Computed values

DFT-PBE predicts that Mg2TcO4 in Imm2 has a magnetic moment of 0.00 μB per formula unit. DFT-r2SCAN predicts that Hf2CuGa3 in R-3m has a magnetic moment of 0.00 μB per formula unit. r²SCAN+rVV10 gives Li2BaGeTe4 in I-42m a magnetic moment of 0.00 μB per formula unit. DFT-r2SCAN gives Dy4Rh7Ge6 in Im-3m (remark: 4f moments left out) a magnetic moment of 0.00 μB per formula unit. r²SCAN+rVV10 gives Ni3In2Bi5 in P-3m1 a magnetic moment of 0.00 μB per formula unit. r²SCAN+U gives K3CoF6 in C2/c (remark: the magnetic order is undecided) a magnetic moment of 0.00 μB per formula unit. HISS gives Co2Te2ClBr in Pmm2 (remark: other calculations of this phase find no net moment) a magnetic moment of 0.6 μB per formula unit. DFT-PBEsol predicts that D03 Mn3Si (remark: doubtful) has a magnetic moment of 1.08 μB per formula unit. DFT-r2SCAN predicts that Y2C2Te in C2/m has a magnetic moment of 0.00 μB per formula unit. PBE0 gives ScMoO4 in P-1 a magnetic moment of 0.00 μB per formula unit. r²SCAN+rVV10 predicts that NaGe2N3 in Cmc2_1 has a magnetic moment of 0.00 μB per formula unit. r²SCAN+rVV10 gives Sr3PbSe2S2 in P4/mmm a magnetic moment of 0.00 μB per formula unit. DFT-r2SCAN gives tetragonal TiRh (remark: the magnetic order is undecided) a magnetic moment of 0.00 μB per formula unit. DFT-r2SCAN predicts that BiMg2VO6 in Pnma has a magnetic moment of 0.00 μB per formula unit. DFT-PBE predicts that Mn3Rh3GaSi2 in P-62m has a magnetic moment of 11.23 μB per formula unit. DFT-r2SCAN gives SrLa2Cu6 in P6/mmm a magnetic moment of 0.00 μB per formula unit.